First-principles data

Crystal	Symmetry	Case	Functional	Proportion of lattice thermal conductivity due to intermode tunnelling at 300 K (Boltzmann transport, ML interatomic potential, modified mass for one element) [%]	Relative contribution of four-phonon processes to the scattering of heat-carrying modes at 300 K, from the Boltzmann transport equation with a machine-learned potential and one element's atomic mass modified [%]	Phonon mean free path at 50% cumulative lattice thermal conductivity at 300 K (BTE, machine-learning potential, one element's mass changed) [nm]	a-axis lattice thermal conductivity at 300 K (BTE, machine-learned potential, atomic mass of one element modified) [W/(m·K)]	Lattice thermal conductivity along the b axis at 300 K from the Boltzmann transport equation using a machine-learning potential with the atomic mass of one element changed [W/(m·K)]	κ_lat,c (300 K, BTE, ML potential, mass substitution on one element) [W/(m·K)]
Y3Ga2Al3O12	#230	temperature: 300, mass of: Ga, mass: 50.9	Boltzmann equation in PET-MAD, on a structure that the potential relaxed and DFT didn't, with Ga's mass set to 50.9	12.17	2.8	149.7	8.74	8.74	8.74